{"formula": "Sn2SiGe2", "sg": "P1, No. 1", "xc": "HSE06 hybrid DFT", "remark": "doubtful: the average over energy may be far from the value at the Fermi level itself, and can even change the other way", "electronic DOS in a window of about ±0.4 eV centered on the Fermi energy [states/eV per atom]": 0.026}
{"formula": "UWC2", "sg": "Pnma, No. 62", "xc": "LAK", "electronic DOS in a window of about ±0.4 eV centered on the Fermi energy [states/eV per atom]": 0.930}
{"formula": "InAl5N4P2", "sg": "Cm, No. 8", "case": "neutral Al vacancy defect (VAl) (site 1 of 5), calculated in a cell of 36 atoms", "xc": "HSE06 hybrid DFT", "electronic DOS in a window of about ±0.4 eV centered on the Fermi energy [states/eV per atom]": 0.037}
{"formula": "BaCoNi3O8", "sg": "R-3m, No. 166", "xc": "rev-vdW-DF2", "electronic DOS in a window of about ±0.4 eV centered on the Fermi energy [states/eV per atom]": 0.603, "near-E_F spin polarization [%]": 29.99, "largest atomic spin magnetic moment [μB]": 0.215}
{"formula": "Ba2LaLuPd4P4", "sg": "C2/m", "xc": "HSE06 hybrid DFT", "electronic DOS in a window of about ±0.4 eV centered on the Fermi energy [states/eV per atom]": 0.206, "ΔE_mix vs. P-3m1 BaLaPd2P2 and P-3m1 BaLuPd2P2 [meV atom⁻¹]": 12.66}
{"formula": "Ga2BNAs2", "sg": "P3m1, No. 156", "xc": "r2SCAN meta-GGA", "electronic DOS in a window of about ±0.4 eV centered on the Fermi energy [states/eV per atom]": 0.066}
{"formula": "Mo3Ni", "sg": "Pm-3n, No. 223", "case": "neutral Mo vacancy defect (VMo), calculated in a cell of 32 atoms", "xc": "HSE06 hybrid DFT", "electronic DOS in a window of about ±0.4 eV centered on the Fermi energy [states/eV per atom]": 0.761}
{"formula": "Ti5Rh3", "sg": "P4/mmm, No. 123", "xc": "r2SCAN-L", "electronic DOS in a window of about ±0.4 eV centered on the Fermi energy [states/eV per atom]": 0.831}
{"formula": "Ir4SiGe", "sg": "Pmn21, No. 31", "xc": "r2SCAN meta-GGA", "electronic DOS in a window of about ±0.4 eV centered on the Fermi energy [states/eV per atom]": 0.482, "G_VRH [GPa]": 105.8, "Young's modulus (Voigt–Reuss–Hill average) [GPa]": 282.6, "isotropic Poisson ratio (VRH)": 0.336, "longitudinal sound speed in the polycrystalline material [km/s]": 4.960, "transverse acoustic velocity v_T in polycrystalline form [km/s]": 2.468}
{"formula": "Cr5Pt3", "sg": "Cmmm, No. 65", "case": "Fe at the Pt position (FePt) (next to 8 Cr and 4 Pt), sublattice concentration 1/12", "xc": "r2SCAN meta-GGA", "remark": "doubtful", "electronic DOS in a window of about ±0.4 eV centered on the Fermi energy [states/eV per atom]": 0.595, "near-E_F spin polarization [%]": 10.03, "net spin magnetic moment per cell [μB]": 15.06, "largest atomic spin magnetic moment [μB]": 3.034}
{"formula": "Zr2Ti3C5", "sg": "R-3m, No. 166", "case": "neutral C vacancy defect (VC) (site 2 of 3), calculated in a cell of 40 atoms", "xc": "HSE03", "electronic DOS in a window of about ±0.4 eV centered on the Fermi energy [states/eV per atom]": 0.153}
{"formula": "In4AsSb3", "sg": "P-1, No. 2", "xc": "HSE06 hybrid DFT", "electronic DOS in a window of about ±0.4 eV centered on the Fermi energy [states/eV per atom]": 0.473}